GGA-PBE run on NaHfFeH6 (space group F-43m), no spin finished: mass density = 6.37 g/cc, energy of cohesion = 3.13 eV per atom, DOS at the Fermi level = 0.23 per eV per atom
r²SCAN run on W9O25Cl4 (space group Pc) finished: mass density = 6.10 g/cc, decomposition energy (negative if stable) = 2 meV/atom, energy of cohesion = 6.06 eV per atom
r²SCAN run on corrugated-layer lithium iron(III) oxide finished: mass density = 4.40 g/cc, energy of cohesion = 4.87 eV per atom; vs experiment: LiFeO2 (cubic, Fm-3m): density = 4.368 g/cm³ (single crystal)
r²SCAN+rVV10 run on MoO3 (molybdenum(VI) oxide) (space group P2_1, #4) finished: mass density = 4.41 g/cc, decomposition energy (negative if stable) = 15 meV/atom, energy of cohesion = 5.72 eV per atom; vs experiment: MoO3 (Pnma): density = 4.7 g/cm³ (298 K); MoO3 (orthorhombic, Pnma): cohesive energy = 2136 kJ/mol (atomization energy at 0 K)
GGA-PBEsol run on ZrGe3O8 (space group Pm) finished: mass density = 4.492 g/cc, average nearest-neighbor distance = 1.813 angstrom, lattice parameter along the a axis = 5.068 angstrom, b = 3.779 angstrom, unit-cell parameter c = 8.438 angstrom, β (conventional cell) = 90.91 degrees
r²SCAN run on Tm2O2(CN2) (space group P-3m1) finished: mass density = 7.37 g/cc, decomposition energy (negative if stable) = -60 meV/atom
r²SCAN+rVV10 run on RhMgH2 (space group P4/mmm, #123) finished: mass density = 5.85 g/cc, decomposition energy (negative if stable) = -12 meV/atom, energy of cohesion = 3.48 eV per atom, DOS at the Fermi level = 0.14 per eV per atom
r²SCAN run on AlPt4Tm (space group I4/mmm, #139) finished: mass density = 16.95 g/cc, decomposition energy (negative if stable) = -7 meV/atom, DOS at the Fermi level = 0.25 per eV per atom
r²SCAN run on AlCoO3 (space group R3c, #161) finished: mass density = 5.24 g/cc, decomposition energy (negative if stable) = 12 meV/atom, energy of cohesion = 5.67 eV per atom
r²SCAN run on V2O3 (vanadium(III) oxide) (space group C2/m, #12) finished: mass density = 3.69 g/cc, decomposition energy (negative if stable) = 168 meV/atom, energy of cohesion = 6.06 eV per atom, DOS at the Fermi level = 0.27 per eV per atom; vs experiment: V2O3 (R-3c): density = 4.87 g/cm³ (293 K), cohesive energy = 6.21 eV per atom (heats of formation)
GGA-PBE run on ScCo2B2 (space group I4/mmm) finished: mass density = 6.00 g/cc, decomposition energy (negative if stable) = -11 meV/atom, energy of cohesion = 5.95 eV per atom, DOS at the Fermi level = 0.43 per eV per atom
r²SCAN run on AlTaN2 (space group P63/mmc) finished: mass density = 10.41 g/cc, energy of cohesion = 6.66 eV per atom
r²SCAN run on K2Si3O7 (space group R-3m, #166) finished: mass density = 3.19 g/cc, decomposition energy (negative if stable) = 80 meV/atom, energy of cohesion = 5.70 eV per atom
r²SCAN run on NbOF3 (niobium oxytrifluoride) (space group I4, #79) finished: mass density = 3.92 g/cc, decomposition energy (negative if stable) = 27 meV/atom, energy of cohesion = 5.61 eV per atom
GGA-PBEsol run on Mo2ZnLi2N4 (space group R3m, #160) finished: mass density = 6.37 g/cc
r²SCAN run on SrPtGe2As (space group I4mm) finished: mass density = 8.01 g/cc, decomposition energy (negative if stable) = 45 meV/atom, energy of cohesion = 4.32 eV per atom, DOS at the Fermi level = 0.20 per eV per atom